First-principles data

compound, symmetry, theory, result
rock-salt CdS, Fm-3m, LDA, unit cell volume 153.5 Å³; number of formula units Z 4; volume per atom 19.18 Å³
Ta5Ag3, C2/m, MACE-MPA-0 (machine-learned potential), unit cell volume (16 atoms) 283.9 Å³
V5Al, P-3m1, r²SCAN, unit cell volume (6 atoms) 83.70 Å³; volume per atom 13.95 Å³
Li4Ag2Ga, Pmma, r2SCAN+rVV10, unit cell volume 242.3 Å³; number of formula units Z 2
Rh5CuGa4, P4/mmm, PBEsol, unit cell volume 133.6 Å³; number of atoms in the cell 10
TaV, Cmmm, MACE-MPA-0 (machine-learned potential), unit cell volume 63.94 Å³; number of atoms in the cell 4; volume per atom 15.98 Å³
Rb4HCl3, Pm-3m, PET-OMAD-S (machine-learned potential), unit cell volume (8 atoms) 270.2 Å³
Ge4TeSe3, Pm, r2SCAN+rVV10, unit cell volume 197.0 Å³; number of formula units Z 1
CaCdO2, P4/mmm, rVV10, unit cell volume (Z = 1) 55.31 Å³; volume per atom 13.83 Å³
YFeSi3, I4mm, r²SCAN, unit cell volume 156.5 Å³; number of formula units Z 2
Pb3ZrSn2O9, Cmmm, r²SCAN, unit cell volume 416.7 Å³; number of atoms in the cell 30; volume per atom 13.89 Å³
Cd2Sn4Se5Te, P3m1, PET-OMAD-S (machine-learned potential), unit cell volume (12 atoms) 308.7 Å³
K2AgAsSe4, Fddd, PBE, unit cell volume 2028 Å³; number of formula units Z 8; volume per atom 31.68 Å³
Be4SeS3, P-43m, BLYP, unit cell volume 125.3 Å³; number of formula units Z 1
ZrMn2Zn3, P4/mmm, PBEsol, unit cell volume 88.00 Å³; number of atoms in the cell 6
MgTaRh2, I4/mmm, OFR2, unit cell volume (8 atoms) 120.2 Å³; volume per atom 15.03 Å³
LiInO2, P4/nmm, r²SCAN, unit cell volume 91.04 Å³; number of formula units Z 2
V2Os, P-3m1, HISS+SOC, unit cell volume 78.43 Å³; number of atoms in the cell 6
In3P2As, C222, PET-OMAD-S+D3(BJ) (machine-learned potential), unit cell volume 613.1 Å³; number of formula units Z 4
Bi2PdHfO6, P1, r2SCAN+rVV10, unit cell volume 290.8 Å³; number of atoms in the cell 20
LiPbFeF6, P-31c, PBE+U, unit cell volume (Z = 2) 258.7 Å³
B2CS, R3m, PBEsol, unit cell volume (hexagonal axes) 107.2 Å³; number of formula units Z 3
VN, F-43m, PBE, unit cell volume 86.96 Å³; number of atoms in the cell 8
BeB2, Cmcm, r2SCAN+rVV10, unit cell volume 92.16 Å³; number of atoms in the cell 12
HfCu4Zn, F-43m, OFR2, unit cell volume (24 atoms) 316.0 Å³
Y4AgAl3, Pmmm, PBEsol, unit cell volume (8 atoms) 183.1 Å³
CsLiTe, P4/nmm, PBEsol, unit cell volume (6 atoms) 204.0 Å³
Pd5Ga2O8, C2/m, r²SCAN, unit cell volume 371.4 Å³; number of formula units Z 2
Hf2CN, Pmmn, PBE, unit cell volume (Z = 2) 97.00 Å³; volume per atom 12.13 Å³
GdZnGe, P63/mmc, r²SCAN, unit cell volume 247.0 Å³; number of atoms in the cell 12; volume per atom 20.58 Å³
TiZnAl2, I4/mmm, SevenNet-l3i5 (machine-learned potential), unit cell volume (Z = 2) 125.8 Å³; volume per atom 15.72 Å³
Ta10MoW, P-1, PET-OMat-S (machine-learned potential), unit cell volume 214.1 Å³; number of formula units Z 1